Simulation summary

## tetragonal WO3 [P-421m, tetragonal], interstitial oxygen
hybrid DFT (HSE06) results
remark: The perfect crystal gains by a distortion that a defect or a carrier set off in another calculation, so it is probably unstable at 0 K, and these numbers are for the undistorted form
transition level ε(+/0) measured from the VBM: 1.48 eV
donor ionization energy (+/0): 1.00 eV
transition level ε(0/2−) measured from the VBM: 2.17 eV
transition level ε(0/2−) measured down from the CBM: 0.30 eV

## tetragonal HfSiO4 [I41/amd, tetragonal], lanthanum on the hafnium site
DFT (r2SCAN) results
transition level ε(+/0) measured from the VBM: -0.12 eV
acceptor ionization energy (0/−): 0.12 eV

## sinoite (Si2N2O), silicon vacancy
PBE0 results
remark: v_Si(-3) may not be converged; v_Si(-4) may not be converged; v_Si can rearrange into a lower defect
transition level ε(3−/4−) measured from the VBM: 4.88 eV

## amorphous TiO2, iridium on the titanium site, mean over sites
DFT (r2SCAN) results
remark: the same calculation in HSE06 failed its lab check; a learned potential made the glass
transition level ε(+/0) measured from the VBM: 1.40 eV
acceptor ionization energy (0/−): 1.75 eV
transition level ε(−/2−) measured from the VBM: 2.89 eV
transition level ε(2−/3−) measured from the VBM: 2.80 eV
transition level ε(−/3−) measured from the VBM: 2.85 eV

## hexagonal ZrS2 [P63mc, hexagonal], nitrogen on the sulfur site, site 2a at 0 0 0.12
r2SCAN+rVV10 with HSE06 band edges results
remark: further charges may be stable
transition level ε(+/−) measured from the VBM: 0.04 eV
transition level ε(+/−) measured down from the CBM: 1.74 eV

## rhombohedral SmOF, fluorine vacancy
r2SCAN with HSE06 band edges results
remark: further charges may be stable; 4f levels left out
transition level ε(+/0) measured from the VBM: 4.71 eV
donor ionization energy (+/0): 1.53 eV
acceptor ionization energy (0/−): 5.45 eV
transition level ε(0/−) measured down from the CBM: 0.79 eV

## orthorhombic BiMgSr2Sb [Cmc21, orthorhombic], lanthanum on the strontium site, site 4a at 0 0.03 0
hybrid DFT (HSE06) results
transition level ε(+/0) measured from the VBM: 1.16 eV
donor ionization energy (+/0): 0.02 eV

## hexagonal ZnCaOS [P63mc, hexagonal], calcium vacancy
hybrid DFT (HSE06) results
remark: further charges may be stable
transition level ε(4+/2−) measured from the VBM: 1.19 eV
transition level ε(4+/2−) measured down from the CBM: 2.85 eV

## Mg3ZnTe4 [P-43m], interstitial Mg
hybrid DFT (HSE06) results
remark: further charges may be stable
transition level ε(2+/+) measured from the VBM: 2.25 eV
transition level ε(2+/+) measured down from the CBM: 0.58 eV
transition level ε(+/0) measured from the VBM: 2.48 eV
donor ionization energy (+/0): 0.34 eV

## monoclinic HfO2, complex of silicon on the hafnium site and lutetium on the hafnium site
hybrid DFT (HSE06) results
remark: the host may rearrange around Lu_Hf–Si_Hf(+1)
transition level ε(+/0) measured from the VBM: 0.45 eV
donor ionization energy (+/0): 5.24 eV

## kesterite Ag2ZnGeS4 [I-4], Ag vacancy, site 2c at 0 0.5 0.25
DD-RSH-CAM results
remark: further charges may be stable
transition level ε(+/−) measured from the VBM: 0.37 eV
transition level ε(+/−) measured down from the CBM: 2.31 eV

## NiAs-type MgTe, oxygen on the tellurium site
r2SCAN+rVV10 with HSE06 band edges results
transition level ε(+/0) measured from the VBM: 0.13 eV
donor ionization energy (+/0): 1.38 eV